Calculated properties

DFT-r2SCAN gives CaAg$_{2}$O$_{4}$ in I4$_{1}$/a (evaluated at temperature T = 300 K) a phonon frequency below which 50% of the heat is carried for a grain size of 100 nm of 83 cm⁻¹ and a phonon frequency below which 90% of the heat is carried for a grain size of 100 nm of 195 cm⁻¹.

r2SCAN+rVV10 gives Ba$_{3}$LaScS$_{6}$ in R-3c (evaluated at temperature T = 600 K) a phonon frequency below which 50% of the heat is carried for a grain size of 100 nm of 45 cm⁻¹ and a phonon frequency below which 90% of the heat is carried for a grain size of 100 nm of 154 cm⁻¹.

DFT-r2SCAN gives Ca(SCN)2 in C2/c (at 300 K) a phonon frequency below which 90% of the heat is carried for a grain size of 100 nm of 170 cm⁻¹.

DFT-r2SCAN predicts that Ti$_{3}$Sn$_{7}$O$_{20}$ in Cmmm (evaluated at temperature T = 300 K) has a phonon frequency below which 50% of the heat is carried for a grain size of 100 nm of 108 cm⁻¹ and a phonon frequency below which 90% of the heat is carried for a grain size of 100 nm of 250 cm⁻¹.

DFT-r2SCAN gives Ca2NF in Fd-3m (at 300 K) a phonon frequency below which 50% of the heat is carried for a grain size of 100 nm of 90 cm⁻¹ and a phonon frequency below which 90% of the heat is carried for a grain size of 100 nm of 318 cm⁻¹.

DFT-r2SCAN gives La3MnGaS7 in P63 (at 300 K) a phonon frequency below which 50% of the heat is carried for a grain size of 100 nm of 42 cm⁻¹ and a phonon frequency below which 90% of the heat is carried for a grain size of 100 nm of 111 cm⁻¹.

DFT-r2SCAN predicts that AgCuAl$_{2}$S$_{4}$ in I-42m (evaluated at temperature T = 600 K) has a phonon frequency below which 50% of the heat is carried for a grain size of 100 nm of 116 cm⁻¹ and a phonon frequency below which 90% of the heat is carried for a grain size of 100 nm of 245 cm⁻¹.

r2SCAN+rVV10 predicts that SrYScTe$_{4}$ in P2/m (evaluated at temperature T = 300 K) has a phonon frequency below which 50% of the heat is carried for a grain size of 100 nm of 54 cm⁻¹ and a phonon frequency below which 90% of the heat is carried for a grain size of 100 nm of 115 cm⁻¹.

r2SCAN+rVV10 predicts that AuAlTe in C2/m (evaluated at temperature T = 300 K) has a phonon frequency below which 50% of the heat is carried for a grain size of 100 nm of 38 cm⁻¹ and a phonon frequency below which 90% of the heat is carried for a grain size of 100 nm of 88 cm⁻¹.

DFT-r2SCAN predicts that aluminum niobate in Pbcn (evaluated at temperature T = 300 K) has a phonon frequency below which 50% of the heat is carried for a grain size of 100 nm of 139 cm⁻¹ and a phonon frequency below which 90% of the heat is carried for a grain size of 100 nm of 358 cm⁻¹.

DFT-r2SCAN gives BiSc(BO$_{3}$)$_{2}$ in R-3 (evaluated at temperature T = 600 K) a phonon frequency below which 50% of the heat is carried for a grain size of 100 nm of 76 cm⁻¹ and a phonon frequency below which 90% of the heat is carried for a grain size of 100 nm of 346 cm⁻¹.

DFT-r2SCAN predicts that 24R-silicon carbide (evaluated at temperature T = 300 K) has a phonon frequency below which 50% of the heat is carried for a grain size of 100 nm of 302 cm⁻¹ and a phonon frequency below which 90% of the heat is carried for a grain size of 100 nm of 460 cm⁻¹.

DFT-r2SCAN predicts that Y$_{3}$NS$_{3}$ in Pnma (evaluated at temperature T = 600 K) has a phonon frequency below which 50% of the heat is carried for a grain size of 100 nm of 68 cm⁻¹ and a phonon frequency below which 90% of the heat is carried for a grain size of 100 nm of 241 cm⁻¹.

r2SCAN+U gives ZnMo$_{2}$O$_{4}$ in Fd-3m (evaluated at temperature T = 300 K) a phonon frequency below which 50% of the heat is carried for a grain size of 100 nm of 100 cm⁻¹ and a phonon frequency below which 90% of the heat is carried for a grain size of 100 nm of 189 cm⁻¹.

r2SCAN+rVV10 gives zirconium trichloride in C2/m (evaluated at temperature T = 600 K) a phonon frequency below which 50% of the heat is carried for a grain size of 100 nm of 43 cm⁻¹ and a phonon frequency below which 90% of the heat is carried for a grain size of 100 nm of 116 cm⁻¹.

DFT-r2SCAN gives lanthanum oxybromide in P4/nmm (evaluated at temperature T = 600 K) a phonon frequency below which 50% of the heat is carried for a grain size of 100 nm of 69 cm⁻¹ and a phonon frequency below which 90% of the heat is carried for a grain size of 100 nm of 347 cm⁻¹.